r2SCAN meta-GGA gives Fe65Nb20Si15 metallic glass (at.%) (remark: a learned potential made the glass; some cells are partly ordered; this method failed its lab check) a vibrational thermal conductivity at 300 K of 0.75 W/m-K.